Crystal, Symmetry, Case, Functional, Remark, Result
Zr3N4, Pnma, holes, r²SCAN with spin–orbit coupling, -, peak thermoelectric power factor per relaxation time at 300 K 4.2 ×10¹⁰ W/(m K² s); peak thermoelectric power factor per relaxation time at 600 K 13 ×10¹⁰ W/(m K² s); peak thermoelectric power factor per relaxation time at 900 K 22 ×10¹⁰ W/(m K² s)
tetragonal CuAg2SbS4, I-42m, p-type carriers, r²SCAN with spin–orbit coupling, "The undoped crystal's own electrons and holes change the coefficient by 10 μV/K or more up to 10¹⁹ per cm³ at 300 K, up to 10²⁰ at 600 K and up to 10²⁰ at 900 K, and the second set's often at heavier doping and lower temperature too. Those values, of which some even have their sign reversed, hang on the gap, and on giving electrons and holes the same relaxation time. r2SCAN usually makes a gap too narrow. HSE06 gives these bands a gap of 0.68 eV", maximum S²σ/τ at 300 K for abs(S) ≥ 100 μV/K 12 ×10¹⁰ W/(m K² s)
rock-salt PbTe, -, n-type carriers, r²SCAN with spin–orbit coupling, "The undoped crystal's own electrons and holes change the coefficient by 10 μV/K or more up to 10¹⁸ per cm³ at 300 K, up to 10¹⁹ at 600 K and up to 10¹⁹ at 900 K, and the second set's often at heavier doping and lower temperature too. Those values hang on the gap, and on giving electrons and holes the same relaxation time. r2SCAN usually makes a gap too narrow. HSE06 gives these bands a gap of 0.20 eV", peak thermoelectric power factor per relaxation time at 300 K 6.2 ×10¹⁰ W/(m K² s); peak thermoelectric power factor per relaxation time at 600 K 27 ×10¹⁰ W/(m K² s); peak thermoelectric power factor per relaxation time at 900 K 61 ×10¹⁰ W/(m K² s)
monoclinic AgB4O6F, C2, p-type carriers, HSE06 with spin–orbit coupling, "The holes are so heavy that they may hop rather than move in bands, which the calculation assumes", peak thermoelectric power factor per relaxation time at 300 K 8.5 ×10¹⁰ W/(m K² s); peak thermoelectric power factor per relaxation time at 600 K 7.4 ×10¹⁰ W/(m K² s); peak thermoelectric power factor per relaxation time at 900 K 5.9 ×10¹⁰ W/(m K² s)
ordered Hf0.5Zr0.5O2, P4/nbm, n-type carriers, r²SCAN with spin–orbit coupling, -, peak thermoelectric power factor per relaxation time at 300 K 3.8 ×10¹⁰ W/(m K² s); peak thermoelectric power factor per relaxation time at 600 K 10 ×10¹⁰ W/(m K² s); peak thermoelectric power factor per relaxation time at 900 K 17 ×10¹⁰ W/(m K² s)
tetragonal CaSr2BN3, P4/mmm, n-type carriers, r²SCAN with spin–orbit coupling, -, maximum S²σ/τ at 600 K for abs(S) ≥ 100 μV/K 7.2 ×10¹⁰ W/(m K² s)
cubic CdAuSb, F-43m, n-type carriers, r²SCAN with spin–orbit coupling, "The undoped crystal's own electrons and holes change the coefficient by 10 μV/K or more up to 10²¹ per cm³ at 300 K, up to 10²¹ at 600 K and up to 10²¹ at 900 K, and the second set's often at heavier doping and lower temperature too. Those values, of which some even have their sign reversed, hang on the overlap, and on giving electrons and holes the same relaxation time. r2SCAN can close a real gap. HSE06 gives these bands no gap", peak thermoelectric power factor per relaxation time at 300 K 0.14 ×10¹⁰ W/(m K² s); peak thermoelectric power factor per relaxation time at 600 K 0.29 ×10¹⁰ W/(m K² s); peak thermoelectric power factor per relaxation time at 900 K 0.65 ×10¹⁰ W/(m K² s)
triclinic AsS2, P-1, n-type carriers, HSE06 with spin–orbit coupling, -, peak thermoelectric power factor per relaxation time at 300 K 19 ×10¹⁰ W/(m K² s); peak thermoelectric power factor per relaxation time at 600 K 44 ×10¹⁰ W/(m K² s); peak thermoelectric power factor per relaxation time at 900 K 67 ×10¹⁰ W/(m K² s)
PbFCl-type PrOCl, -, n-type carriers, HSE06, -, maximum S²σ/τ at 600 K for abs(S) ≥ 100 μV/K 8.5 ×10¹⁰ W/(m K² s)
rhombohedral RbBe2BO3F2, R-3c, n-type carriers, HSE06 with spin–orbit coupling, -, maximum S²σ/τ at 600 K for abs(S) ≥ 100 μV/K 9.5 ×10¹⁰ W/(m K² s)
tetragonal ordered Ge0.25Si0.75, P-4m2, n-type carriers, r²SCAN with spin–orbit coupling, "The undoped crystal's own electrons and holes change the coefficient by 10 μV/K or more up to 10¹⁸ per cm³ at 600 K and up to 10¹⁹ at 900 K, and the second set's often at heavier doping and lower temperature too. Those values hang on the gap, and on giving electrons and holes the same relaxation time. r2SCAN usually makes a gap too narrow. HSE06 gives these bands a gap of 0.89 eV", peak thermoelectric power factor per relaxation time at 300 K 8.4 ×10¹⁰ W/(m K² s); peak thermoelectric power factor per relaxation time at 600 K 33 ×10¹⁰ W/(m K² s); peak thermoelectric power factor per relaxation time at 900 K 73 ×10¹⁰ W/(m K² s)
orthorhombic Al2GeO4, Ama2, n-type carriers, r²SCAN with spin–orbit coupling, -, peak thermoelectric power factor per relaxation time at 300 K 13 ×10¹⁰ W/(m K² s); peak thermoelectric power factor per relaxation time at 600 K 29 ×10¹⁰ W/(m K² s); peak thermoelectric power factor per relaxation time at 900 K 40 ×10¹⁰ W/(m K² s)